cubic InAs [F4̄3m], point defect Hᵢ
functional: r²SCAN, against HSE06's band edges
E_f(H_i⁺, E_F = E_VBM): 1.14 eV

ordered HgTe₀.₂₅S₀.₇₅ [Pmn2₁], point defect Hᵢ
functional: r²SCAN, against HSE06's band edges
E_f(H_i⁺, E_F = E_VBM): 0.21 eV